Task: estimate the r2SCAN meta-GGA result for La2Au4GeBi (P-3m1).
Answer: electrons per atom (filled shells, Ge 4s) 1.7, band centre from the Fermi level (filled shells, Ge 4s) -7.93 eV, electrons per atom (filled shells, Ge 4p) 3.0, band centre from the Fermi level (filled shells, Ge 4p) -2.45 eV, electrons per atom (filled shells, Bi 6s) 1.8 and band centre from the Fermi level (filled shells, Bi 6s) -10.96 eV

Task: estimate the r2SCAN meta-GGA result for BaGa4O7 (Pmn21) (at 600 K).
Answer: lattice thermal conductivity within one 100 nm grain (a) 0.93 W/(m K), lattice thermal conductivity within one 100 nm grain (b) 0.90 W/(m K) and lattice thermal conductivity within one 100 nm grain (c) 1.0 W/(m K)

Q: What does DFT (PBEsol) give for Rb substituting for Ba in BaMg2AgGa (I4mm) (1 in 5)?
A: The substitution energy is 1.46 eV.

Task: estimate the r2SCAN meta-GGA result for NbPt12In3 (P4/mmm).
Answer: unscreened plasma energy of free electrons 2.88 eV, least unscreened plasma energy over polarisations 2.67 eV, lowest plasmon 23.21 eV, sunlight absorbed by an opaque piece 38 %, daylight through a 10 nm film 12 % and width of hyperbolic range 0.00 eV

Q: What does r2SCAN meta-GGA give for Sc2Se2S (Immm)?
A: The bulk over shear modulus is 1.49, the longitudinal sound speed is 5.15 km/s, the transverse sound speed is 3.07 km/s, the mean sound speed is 3.39 km/s, the Debye temperature is 354 K and the minimum lattice thermal conductivity is 0.77 W/(m K).

Task: estimate the DFT (PBEsol) result for VNiAs (P-62m).
Answer: lowest optical phonon at the zone centre (negative if imaginary) 127.8 cm⁻¹, resistivity from phonons at 300 K (in the basal plane) 105.4 μΩ cm, resistivity from phonons at 300 K (along c) 45.99 μΩ cm, electron-phonon coupling constant λ 0.407 and electrons' mean free path at 300 K 2.223 nm

Q: What does r2SCAN+rVV10 give for RbLi2I2Br (Imm2)?
A: The volume is 34.8 Å³ per atom.

Task: estimate the r2SCAN meta-GGA result for Ag2GeO2F2 (C2/m).
Answer: formation energy -1.42 eV per atom

Q: What does r2SCAN meta-GGA give for D022 TiAl3?
A: The interband ε2 (0.5 eV) is 20, the interband ε2 (0.75 eV) is 22, the interband ε2 (1 eV) is 13, the interband ε2 (1.25 eV) is 13, the interband ε2 (1.5 eV) is 19 and the interband ε2 (2 eV) is 22.

Q: What does r2SCAN+rVV10 give for C8H5FeNO2S (P-1)?
A: The nearest neighbours (H–C) is 1.08 Å, the nearest neighbours (C–O) is 1.15 Å, the nearest neighbours (N–C) is 1.17 Å, the nearest neighbours (C–S) is 1.66 Å and the nearest neighbours (Fe–C) is 1.75 Å.

Task: estimate the r2SCAN meta-GGA result for β-SiB3.
Answer: thermal pressure at 300 K (a) 2.0 MPa/K, thermal pressure at 300 K (b) 1.7 MPa/K and thermal pressure at 300 K (c) 1.4 MPa/K

Task: estimate the DFT (PBEsol) result for the (100) surface of Ag8Ga (I4/mmm) (8.5 Å film).
Answer: surface energy 1.17 J/m²

Task: estimate the r2SCAN meta-GGA result for BaTi5Al3 (P4/mmm) (remark: the magnetic order is undecided).
Answer: largest atomic moment 0.58 μB, magnetisation 0.00 T and size of the spin polarisation at Fermi level 0.00 %

Q: What does r2SCAN meta-GGA give for HfAsSe (Immm)?
A: The reflectance (450 nm) is 42 %, the reflectance (550 nm) is 41 %, the reflectance (633 nm) is 42 % and the reflectance (650 nm) is 42 %.

Task: estimate the r2SCAN+U+rVV10 shifted to the HSE06 gap result for KSrCrCl6 (P-31c).
Answer: refractive index at long wavelengths 1.70, electronic permittivity 2.88, refractive index at 589 nm 1.73, birefringence at long wavelengths 0.019, birefringence at 589 nm 0.020 and Abbe number 30

Task: estimate the DFT (PBEsol) result for Co4Ga3Al (R-3m).
Answer: density of states within about 0.2 eV of the Fermi level 0.646 states/eV per atom, shear modulus (Hill average) 87.50 GPa, Young's modulus (Hill average) 229.1 GPa, elastic constant C11 347.8 GPa, elastic constant C12 140.6 GPa and elastic constant C13 111.4 GPa

Task: estimate the r2SCAN meta-GGA result for Y3NiAl2 (Pnma).
Answer: electrons per atom (filled shells, Y 4d) 2.0, band centre from the Fermi level (filled shells, Y 4d) -1.62 eV, electrons per atom (filled shells, Ni 3d) 8.8, band centre from the Fermi level (filled shells, Ni 3d) -1.96 eV, electrons per atom (filled shells, Al 3p) 2.5 and band centre from the Fermi level (filled shells, Al 3p) -1.68 eV

Q: What does r2SCAN+rVV10 give for XeTe4O4F20 (P-1)?
A: The calculated least direct gap with spin-orbit coupling is 3.51 eV.

Task: estimate the r2SCAN+rVV10 result for Tl3Se2F (C2/c).
Answer: energy above hull 38 meV/atom, cohesive energy 3.06 eV/atom, density 8.56 g/cm³ and formation energy with spin-orbit coupling -0.781 eV/atom

Task: estimate the r2SCAN meta-GGA result for Ca4CeN4 (C2/m) (at 600 kelvin).
Answer: lattice thermal conductivity within one 100 nm grain (a) 1.6 W/(m K), lattice thermal conductivity within one 100 nm grain (b) 2.6 W/(m K) and lattice thermal conductivity within one 100 nm grain (c) 1.5 W/(m K)

Task: estimate the r2SCAN meta-GGA result for MnCo2Ga3 (P4/mmm).
Answer: calculated band gap 0.00 eV

Q: What does r2SCAN+rVV10 give for SrSn3S4 (R-3m)?
A: The density is 4.71 g/cm³, the energy above competing phases is 103 meV/atom and the cohesive energy is 3.99 eV/atom.

Task: estimate the r2SCAN meta-GGA result for AgCuF3 (C2/m).
Answer: net magnetic moment 0.00 μB per atom

Task: estimate the r2SCAN meta-GGA result for a Li_Zn center (site 1 of 4) in Cd4Zn4S7Te (Pm) (1-in-8 replacement).
Answer: lattice constant a 9.745 Å, lattice constant b 3.941 Å, lattice constant c 9.721 Å, mean distance from the doped site to its 4 nearest neighbours 2.409 Å and change in volume per atom -0.281 %

Q: What does r2SCAN+U give for triple perovskite Ba3CoTa2O9?
A: The calculated least direct gap is 3.05 eV and the calculated band gap with spin-orbit coupling is 2.89 eV.

Q: What does r2SCAN meta-GGA give for LaPd4Ga6 (P-6m2)?
A: The elastic constant (C11) is 160 GPa, the elastic constant (C12) is 100 GPa, the elastic constant (C13) is 94.5 GPa, the elastic constant (C33) is 170 GPa and the elastic constant (C44) is 39.8 GPa.

Q: What does PBEsol+SOC give for Ti2MnPt (P4/mmm)?
A: The plasma energy (a) is 4.5 eV and the plasma energy (c) is 3.4 eV.

Task: estimate the r2SCAN meta-GGA result for Zr4ZnGa3 (Imm2).
Answer: formation energy -0.60 eV per atom

Task: estimate the r2SCAN meta-GGA result for Pd8P2Te (C2/m).
Answer: volume 15.5 Å³ per atom

Task: estimate the r2SCAN meta-GGA result for Zn2Pt3O8 (C2/m).
Answer: r2SCAN gap without the coupling 1.50 eV

Task: estimate the r2SCAN+rVV10 result for Rb2AcNpTe4 (P2/m).
Answer: energy above hull 8 meV/atom, cohesive energy 4.14 eV/atom, density 5.81 g/cm³ and formation energy with spin-orbit coupling -1.533 eV/atom

Q: What does DFT (PBEsol) give for La6SbBi5 (C2/m) ([100] axis strained uniaxially by +0.75%)?
A: The density of states within about 0.4 eV of the Fermi level is 0.213 states/eV per atom, the energy relative to the unstrained cell is 0.322 meV/atom and the uniaxial stress, positive in tension is 0.409 GPa.